DFT results

Crystal	Symmetry	Method	Result
K3Na2TlCl6	C2/m	r²SCAN+rVV10	unit cell volume (Z = 2) 666.2 Å³; volume per atom 27.76 Å³
Co₈Sn	No. 148	DFT (r2SCAN)	unit cell volume (hexagonal axes) 324.8 Å³; number of atoms in the cell 27
Er3Mn2V3O14	R-3m	PBE+U	unit cell volume (hexagonal axes) 745.8 Å³; number of formula units Z 3; volume per atom 11.30 Å³
SnGeTe₂	No. 8	DFT-PBEsol	unit cell volume 227.9 Å³; number of formula units Z 2
TiPd2	P6422	DFT-PBE	unit cell volume 139.7 Å³; number of formula units Z 3
NbWC₂	No. 62	DFT-PBE	unit cell volume 176.3 Å³; number of formula units Z 4; volume per atom 11.02 Å³
HfZrTaSe6	R3	r²SCAN+D3(BJ)	unit cell volume (hexagonal axes) 648.1 Å³; number of formula units Z 3
NaErMgCl₆	No. 5	r²SCAN+rVV10	unit cell volume (Z = 2) 445.0 Å³; volume per atom 24.72 Å³
CaRhSi₃	No. 107	DFT (r2SCAN)	unit cell volume 171.2 Å³; number of atoms in the cell 10
GdNi₄Si	No. 65	DFT (r2SCAN)	unit cell volume (12 atoms) 161.1 Å³
C11b tungsten disilicide	-	PET-MAD-S 1.6 (machine-learned potential)	unit cell volume (6 atoms) 80.00 Å³
RbVO₂F₂	No. 62	PBE+U	unit cell volume (Z = 4) 476.9 Å³
PbSn₄Se₅	No. 139	PET-OMAD-S (machine-learned potential)	unit cell volume (20 atoms) 534.4 Å³
Ti₂N₂O	No. 36	DFT-PBEsol	unit cell volume (Z = 4) 324.7 Å³; volume per atom 16.24 Å³
CuInSn2	P4/mmm	r²SCAN+SOC	unit cell volume 91.03 Å³; number of formula units Z 1
C₉H₈O₄S	No. 2	r²SCAN+rVV10	unit cell volume 433.8 Å³; number of formula units Z 2
Ta5Ge3	I4/mcm	HSEsol	unit cell volume (32 atoms) 516.2 Å³
YSnF₇	No. 4	r²SCAN0	unit cell volume (18 atoms) 265.9 Å³
Pt2ThSe4	I41/a	r²SCAN+rVV10	unit cell volume (Z = 4) 640.4 Å³
SrW₅Si₃	No. 51	DFT (r2SCAN)	unit cell volume 1290 Å³; number of atoms in the cell 72
HfTa₂NbSi₄	No. 25	DFT-PBE	unit cell volume (8 atoms) 132.3 Å³
TiSn₃Se₈	No. 164	PBE+D3(BJ)	unit cell volume (12 atoms) 293.1 Å³; volume per atom 24.42 Å³
Sc₂S₂Se	No. 166	PET-OMat-S+D3(BJ) (machine-learned potential)	unit cell volume (hexagonal axes, 15 atoms) 326.0 Å³; volume per atom 21.74 Å³
ilmenite zinc metastannate	-	MACE-MPA-0 (machine-learned potential)	unit cell volume (hexagonal axes, 30 atoms) 356.7 Å³